Crystal	Symmetry	Functional	Calculated E$_{gap}$ [eV]
Ba5Hg2Sb4O2	C2/m	r2SCAN+rVV10	0.00
tetragonal AgCd$_2$AlSe$_4$	I$\bar{4}$2m	DD-RSH-CAM with spin-orbit coupling	2.34
tetragonal Cs$_2$CuF$_4$	I4/mmm	DFT (r2SCAN)	2.33
triclinic Bi$_4$CoFe$_3$O$_{12}$	P1	hybrid DFT (HSE06)	3.03